Ba5N4 (space group Cmce); r2SCAN; volume 22.6 Å³ per atom
ordered Mg0.5Hg0.5Te (space group R3m), temperature: 300; Boltzmann equation in PET-MAD, on a structure that the potential relaxed and DFT didn't; mean lattice thermal conductivity at 300 K by the Boltzmann equation in a learned potential 2.23 W/(m K); lattice thermal conductivity in its best direction at 300 K by the Boltzmann equation in a learned potential 2.35 W/(m K); lattice thermal conductivity in its worst direction at 300 K by the Boltzmann equation in a learned potential 1.97 W/(m K); ratio of the best direction's lattice thermal conductivity to the worst's at 300 K by the Boltzmann equation in a learned potential 1.19; mean lattice thermal conductivity with one isotope of each element at 300 K by the Boltzmann equation in a learned potential 2.25 W/(m K); mean width of the phonons, as a share of their frequency, at 300 K by the Boltzmann equation in a learned potential 3.90 %
CaPd5Au7 (space group Imm2); r2SCAN; resistivity times mean free path along worst axis 19.5 ×10⁻¹⁶ Ω m²
ZrO2 (zirconium oxide) (space group C2/m); r2SCAN; energy of formation -3.62 eV per atom [measured: ZrO2 (monoclinic, P21/c): formation enthalpy = -1100.6 kJ/mol, or -3.8023 eV/atom (298 K)]
wurtzite ZnO (space group P63mc), Ag on Zn's site next to a vacancy of O; r2SCAN; lowest energy found relative to the nearest pair (charge +1, 3.23 Å apart) 0.90 eV; lowest energy found relative to the nearest pair (charge +1, 3.79 Å apart) 1.08 eV; lowest energy found relative to the nearest pair (charge +1, 4.57 Å apart) 1.00 eV
CsCl-type ZnRh; r2SCAN; absorption of a small sphere in water (400 to 700 nm) 20 μm²/μm³; absorption of a small sphere in water (700 to 1350 nm) 7.0 μm²/μm³
PtFeMg4La2 (space group Amm2); r2SCAN; magnetisation 0.13 T; spin polarisation at Fermi level -5 %
MgPtRhIn (space group F-43m); LDA; computed band gap 0.00 eV
Zn2PtNi2 (space group C2/m); r2SCAN; absorption of a small sphere in water (400 to 700 nm) 18 μm²/μm³; absorption of a small sphere in water (700 to 1350 nm) 4.6 μm²/μm³
Fm-3m Cu(110) on P63/mmc Zr2N2S(10-10); r²SCAN+rVV10 (remark: this method failed a lab check: work of separation); work of separation 1.52 J/m²
MgS (magnesium sulphide) (space group R3m); GW (G0W0@r²SCAN); computed band gap 5.57 eV
LaB2C2 (space group P4/mbm), (101) slab, terminated by a half layer of La, with BC beneath; r2SCAN; outer atoms move out from slab middle (La) -0.14 Å